DFT results

Task: estimate the hybrid DFT (HSE06) result for the (10-10) surface of CaY2Ag6 (space group P6/mmm) (21.0 Å film) (remark: doubtful: it includes the strain energy of another functional's geometry).
Answer: specific surface energy 0.97 J m-2

Task: estimate the DFT (r2SCAN) result for Sc2GeSb (space group No. 63).
Answer: net magnetic moment μ 0.00 μB per atom